DFT results

| Crystal | Symmetry | Method | Result |
|---|---|---|---|
| intermetallic YMg<sub>11</sub>Cu | C2/m | r²SCAN | unscreened plasma energy of free electrons 4.45 eV; least unscreened plasma energy over polarisations 4.04 eV; lowest plasmon 11.11 eV; plasmonic quality −ε1/ε2 at 633 nm 0.84; sunlight absorbed by an opaque piece 24 %; daylight through a 10 nm film 18 % |
| intermetallic LaZnAl<sub>2</sub> | Pnma | r²SCAN | unscreened plasma energy of free electrons 3.61 eV; least unscreened plasma energy over polarisations 3.23 eV; lowest plasmon 12.85 eV; sunlight absorbed by an opaque piece 44 %; daylight through a 10 nm film 20 %; width of hyperbolic range 0.00 eV |
| intermetallic TaPd<sub>4</sub>Pt<sub>4</sub> | I4/mmm | r²SCAN | unscreened plasma energy of free electrons 5.24 eV; least unscreened plasma energy over polarisations 4.75 eV; plasmonic quality −ε1/ε2 at 633 nm 0.13; sunlight absorbed by an opaque piece 34 %; daylight through a 10 nm film 16 %; width of hyperbolic range 0.00 eV |
| indium antimonide In<sub>3</sub>Sb<sub>2</sub> | P-3m1 | r²SCAN+rVV10 | unscreened plasma energy of free electrons 4.36 eV; least unscreened plasma energy over polarisations 3.51 eV; lowest plasmon 12.58 eV; plasmonic quality −ε1/ε2 at 633 nm 0.25; sunlight absorbed by an opaque piece 36 %; daylight through a 10 nm film 13 % |
| yttrium zinc germanide YZn<sub>2</sub>Ge<sub>2</sub> | Cmcm | r²SCAN | unscreened plasma energy of free electrons 4.94 eV; least unscreened plasma energy over polarisations 3.38 eV; lowest plasmon 15.40 eV; sunlight absorbed by an opaque piece 40 %; daylight through a 10 nm film 18 %; width of hyperbolic range 0.00 eV |
| lanthanum rhodium palladium germanide La<sub>2</sub>Rh<sub>4</sub>PdGe<sub>3</sub> | P-4m2 | r²SCAN | unscreened plasma energy of free electrons 3.07 eV; least unscreened plasma energy over polarisations 2.01 eV; lowest plasmon 14.33 eV; plasmonic quality −ε1/ε2 at 633 nm 0.11; sunlight absorbed by an opaque piece 43 %; daylight through a 10 nm film 27 % |
| intermetallic BaRhSn<sub>2</sub> | Cmcm | r²SCAN | unscreened plasma energy of free electrons 3.99 eV; least unscreened plasma energy over polarisations 2.94 eV; lowest plasmon 11.75 eV; sunlight absorbed by an opaque piece 49 %; daylight through a 10 nm film 40 %; width of hyperbolic range 0.00 eV |
| intermetallic Ti<sub>3</sub>Ir<sub>4</sub>Zn | Pmma | r²SCAN | unscreened plasma energy of free electrons 3.62 eV; least unscreened plasma energy over polarisations 1.98 eV; lowest plasmon 13.93 eV; sunlight absorbed by an opaque piece 44 %; daylight through a 10 nm film 17 %; width of hyperbolic range 0.00 eV |
| zinc zirconium sulfide ZnZr<sub>4</sub>S<sub>8</sub> | R-3m | r²SCAN | unscreened plasma energy of free electrons 2.60 eV; least unscreened plasma energy over polarisations 1.98 eV; lowest plasmon 19.48 eV; sunlight absorbed by an opaque piece 70 %; daylight through a 10 nm film 62 %; width of hyperbolic range 0.00 eV |
| intermetallic Ti<sub>5</sub>Ta<sub>2</sub>Rh | Fmm2 | r²SCAN | unscreened plasma energy of free electrons 4.27 eV; least unscreened plasma energy over polarisations 4.04 eV; lowest plasmon 14.37 eV; plasmonic quality −ε1/ε2 at 633 nm 0.08; sunlight absorbed by an opaque piece 36 %; daylight through a 10 nm film 19 % |
| intermetallic FeCoGa<sub>2</sub> | P4/mmm | r²SCAN | unscreened plasma energy of free electrons 3.16 eV; lowest plasmon 18.99 eV; plasmonic quality −ε1/ε2 at 633 nm 0.05; sunlight absorbed by an opaque piece 47 %; daylight through a 10 nm film 35 %; width of hyperbolic range 0.00 eV |
| intermetallic Ca<sub>2</sub>IrPd<sub>3</sub>Sn<sub>4</sub> | P-4m2 | r²SCAN | unscreened plasma energy of free electrons 4.44 eV; least unscreened plasma energy over polarisations 1.89 eV; lowest plasmon 12.55 eV; plasmonic quality −ε1/ε2 at 633 nm 0.77; sunlight absorbed by an opaque piece 36 %; daylight through a 10 nm film 39 % |
| Bi<sub>2</sub>Cu<sub>2</sub>ScO<sub>4</sub>Te<sub>2</sub> | I4/mmm | r²SCAN+rVV10 | unscreened plasma energy of free electrons 2.81 eV; least unscreened plasma energy over polarisations 0.61 eV; lowest plasmon 12.15 eV; sunlight absorbed by an opaque piece 68 %; daylight through a 10 nm film 63 %; width of hyperbolic range 0.58 eV |
| Sc3Ru3AlGe2 | P-62m | r²SCAN | unscreened plasma energy of free electrons 3.02 eV; least unscreened plasma energy over polarisations 1.16 eV; lowest plasmon 19.20 eV; sunlight absorbed by an opaque piece 47 %; daylight through a 10 nm film 24 %; width of hyperbolic range 0.28 eV |
| copper aluminum sulfide CuAl<sub>2</sub>S<sub>4</sub> | I-42m | r²SCAN | unscreened plasma energy of free electrons 1.71 eV; least unscreened plasma energy over polarisations 1.04 eV; lowest plasmon 1.05 eV; width of clear window above plasmon 0.00 eV; sunlight absorbed by an opaque piece 81 %; daylight through a 10 nm film 91 % |
| lanthanum gallium oxide La<sub>4</sub>Ga<sub>2</sub>O | I4/mmm | r²SCAN | unscreened plasma energy of free electrons 2.32 eV; least unscreened plasma energy over polarisations 2.14 eV; lowest plasmon 11.18 eV; sunlight absorbed by an opaque piece 46 %; daylight through a 10 nm film 29 %; width of hyperbolic range 0.00 eV |
| intermetallic Zr<sub>3</sub>Fe<sub>2</sub>Co | P4/mmm | r²SCAN | unscreened plasma energy of free electrons 4.93 eV; least unscreened plasma energy over polarisations 4.68 eV; lowest plasmon 17.60 eV; sunlight absorbed by an opaque piece 45 %; daylight through a 10 nm film 21 %; width of hyperbolic range 0.00 eV |
| HfRuAl3 | Pm-3m | r²SCAN | unscreened plasma energy of free electrons 2.50 eV; lowest plasmon 18.25 eV; sunlight absorbed by an opaque piece 46 %; daylight through a 10 nm film 25 %; mean interband ε2 from 800 to 2500 nm 35 |
| CaSc4Pd5 | P4/mmm | r²SCAN | unscreened plasma energy of free electrons 5.19 eV; least unscreened plasma energy over polarisations 3.75 eV; lowest plasmon 10.55 eV; plasmonic quality −ε1/ε2 at 633 nm 1.0; sunlight absorbed by an opaque piece 36 %; daylight through a 10 nm film 55 % |
| TiWMn2 | P4/mmm | r²SCAN | unscreened plasma energy of free electrons 4.59 eV; lowest plasmon 11.25 eV; sunlight absorbed by an opaque piece 40 %; daylight through a 10 nm film 8 %; width of hyperbolic range 0.00 eV; mean interband ε2 from 800 to 2500 nm 18 |
| strontium molybdenum telluride SrMo<sub>6</sub>Te<sub>8</sub> | R-3 | r²SCAN+rVV10 | unscreened plasma energy of free electrons 1.11 eV; least unscreened plasma energy over polarisations 0.81 eV; lowest plasmon 18.45 eV; sunlight absorbed by an opaque piece 61 %; daylight through a 10 nm film 31 %; width of hyperbolic range 0.00 eV |
| Mg3Cu | Pnma | r²SCAN | unscreened plasma energy of free electrons 5.44 eV; least unscreened plasma energy over polarisations 4.71 eV; lowest plasmon 11.03 eV; plasmonic quality −ε1/ε2 at 633 nm 2.0; sunlight absorbed by an opaque piece 16 %; daylight through a 10 nm film 24 % |
| NiPdGe2 | Pmc21 | r²SCAN | unscreened plasma energy of free electrons 4.86 eV; least unscreened plasma energy over polarisations 4.09 eV; lowest plasmon 18.20 eV; sunlight absorbed by an opaque piece 42 %; daylight through a 10 nm film 20 %; width of hyperbolic range 0.00 eV |
| cobalt rhodium zinc germanide CoRh<sub>4</sub>Zn<sub>2</sub>Ge | P4/mmm | r²SCAN | unscreened plasma energy of free electrons 4.00 eV; least unscreened plasma energy over polarisations 3.87 eV; lowest plasmon 19.25 eV; sunlight absorbed by an opaque piece 43 %; daylight through a 10 nm film 19 %; width of hyperbolic range 0.00 eV |
| V<sub>4</sub>InGeN<sub>2</sub> | P-6m2 | r²SCAN | unscreened plasma energy of free electrons 2.79 eV; least unscreened plasma energy over polarisations 1.74 eV; lowest plasmon 15.43 eV; sunlight absorbed by an opaque piece 44 %; daylight through a 10 nm film 27 %; width of hyperbolic range 0.00 eV |
| YAgAs2 | Pnma | r²SCAN | unscreened plasma energy of free electrons 2.36 eV; least unscreened plasma energy over polarisations 0.73 eV; lowest plasmon 15.26 eV; sunlight absorbed by an opaque piece 51 %; daylight through a 10 nm film 21 %; width of hyperbolic range 0.00 eV |
| intermetallic Y<sub>4</sub>ScAl<sub>5</sub> | P4/mmm | r²SCAN | unscreened plasma energy of free electrons 3.39 eV; least unscreened plasma energy over polarisations 2.84 eV; lowest plasmon 13.84 eV; plasmonic quality −ε1/ε2 at 633 nm 0.07; sunlight absorbed by an opaque piece 42 %; daylight through a 10 nm film 17 % |
| intermetallic ScFe<sub>2</sub>Al<sub>10</sub> | Cmcm | r²SCAN | unscreened plasma energy of free electrons 2.05 eV; least unscreened plasma energy over polarisations 1.71 eV; lowest plasmon 17.02 eV; sunlight absorbed by an opaque piece 41 %; daylight through a 10 nm film 14 %; width of hyperbolic range 0.00 eV |
| intermetallic ScHfPdAu | F-43m | r²SCAN | unscreened plasma energy of free electrons 5.64 eV; lowest plasmon 12.40 eV; plasmonic quality −ε1/ε2 at 633 nm 0.72; sunlight absorbed by an opaque piece 39 %; daylight through a 10 nm film 56 %; mean interband ε2 from 800 to 2500 nm 21 |
| intermetallic Ta<sub>2</sub>V | Cmcm | r²SCAN | unscreened plasma energy of free electrons 2.66 eV; least unscreened plasma energy over polarisations 2.10 eV; lowest plasmon 21.86 eV; sunlight absorbed by an opaque piece 38 %; daylight through a 10 nm film 11 %; width of hyperbolic range 0.00 eV |
| intermetallic Y<sub>4</sub>TiRh<sub>5</sub> | P4/mmm | r²SCAN | unscreened plasma energy of free electrons 3.89 eV; least unscreened plasma energy over polarisations 3.81 eV; lowest plasmon 11.03 eV; plasmonic quality −ε1/ε2 at 633 nm 0.20; sunlight absorbed by an opaque piece 41 %; daylight through a 10 nm film 38 % |
| Ca5CdPb3 | P63/mcm | r²SCAN | unscreened plasma energy of free electrons 2.66 eV; least unscreened plasma energy over polarisations 2.00 eV; lowest plasmon 11.38 eV; sunlight absorbed by an opaque piece 46 %; daylight through a 10 nm film 24 %; width of hyperbolic range 0.00 eV |